At the r2SCAN+U+rVV10 level, Tl4CrBr7 (C2/m) shows a resistivity times mean free path along worst axis of 398 ×10⁻¹⁶ Ω m² and a spin polarisation of current of 91 %.
At the r2SCAN shifted to the HSE06 gap level, Sr₃Os₂O₁₀ (C2/m, monoclinic) shows a refractive index at 589 nm (at 28° from a) of 2.78, a refractive index at 589 nm (along b) of 2.93 and a refractive index at 589 nm (at 53° from c) of 5.97.
At the r2SCAN+rVV10 level, C2H2ClN3 (Pca21) shows an energy above hull of 265 meV/atom, a cohesive energy of 4.51 eV/atom and a density of 1.84 g/cm³.
At the DFT-r2SCAN level, a-(SiO₂)₀.₆₉(MgO)₀.₃₁ (remark: a learned potential made the glass) shows a static dielectric constant of 5.50.
According to r2SCAN+rVV10, C5H7N3O3 (P21/c) has an electrons per atom (filled shells, N 2p) of 3.2 and a band centre from the valence band top (filled shells, N 2p) of -6.29 eV.
At the DFT-HSE06 level, CuAlI2Cl2 (C2) shows a calculated band gap of 4.1 eV.
At the DFT-r2SCAN level, Sc₂Ir₃Zn (P3̄m1, trigonal) shows a states at the Fermi level per eV per atom of its element (Sc 3d) of 0.24, a states at the Fermi level per eV per atom of its element (Ir 5d) of 0.23 and a states at the Fermi level per eV per atom of its element (Zn 3d) of 0.013.
At the DFT-r2SCAN level, epsilon-HfH2 (I4/mmm) shows a states at the Fermi level per eV per atom of its element (Hf 5d) of 0.45 and a states at the Fermi level per eV per atom of its element (H 1s) of 0.002.